ordered Cs0.25K0.25Na0.5Li3SiO4 [I4/m] | r²SCAN | number of electrons in occupied 2p states per O atom 5.3 | VBM-referenced center of mass of the occupied O 2p partial DOS -1.83 eV
(101) gamma-N3Nb4 surface, terminated by a half layer of Nb, with NbN beneath | r²SCAN | Δz of surface Nb (positive away from the slab center) -0.29 angstrom
As4CdGa4Se [R3m], holes | HSE06 + SOC | maximum S²σ/τ at 300 K for abs(S) ≥ 100 μV/K 2.8 ×10¹⁰ W/(m K² s)
BaPtAl2 [Cmcm] | r²SCAN (remark: metallic, and in good metals electrons carry most of the heat) | bulk-to-shear modulus ratio 2.10 | longitudinal acoustic velocity 3.94 km s⁻¹ | shear wave velocity 2.12 km s⁻¹ | mean sound velocity v_m 2.37 km s⁻¹ | Debye temperature (Θ_D) 243 K | κ_min 0.54 W/m·K
CrO4Pt [I4_1md] | r²SCAN | magnitude of the Cr spin magnetic moment with spin-orbit coupling 1.94 μB | spin contribution to the total magnetic moment with SOC 2.02 μB per formula unit
orthorhombic BeSiN2 [Pna21], Ag substituting for Si, 1 in 8 | HISS | calculated largest energy gap near the Fermi level 4.055 eV | calculated E_LUMO − E_HOMO 2.371 eV | total spin moment per cell 3 μB | max. atomic spin moment m_s 0.493 μB
InO7P2Rb [P2_1/c] | r²SCAN | specific heat capacity at constant volume c_V (T = 298 K) 0.493 J/(g K)
Ga3InSc5 [P6_3/mcm] | r²SCAN | number of electrons in occupied 3d states per Sc atom 1.8 | centroid of the occupied Sc 3d PDOS (E_F = 0) -1.52 eV | number of electrons in occupied 5s states per In atom 1.2 | centroid of the occupied In 5s PDOS (E_F = 0) -5.83 eV | number of electrons in occupied 5p states per In atom 2.1 | centroid of the occupied In 5p PDOS (E_F = 0) -3.32 eV